DFT results

Compound & Space group & Theory & Result \\
\hline
La5Pt2Sn & I4/mcm & r2SCAN meta-GGA & 5s orbital population per Sn atom (occupied states) 1.4; DOS-weighted average of E − E$_F$ over occupied Sn 5s states -7.15 eV; 5p orbital population per Sn atom (occupied states) 3.0; DOS-weighted average of E − E$_F$ over occupied Sn 5p states -1.74 eV \\
YRuRhB$_2$ & No. 119 & r2SCAN meta-GGA & 2p orbital population per B atom (occupied states) 2.4; DOS-weighted average of E − E$_F$ over occupied B 2p states -3.65 eV \\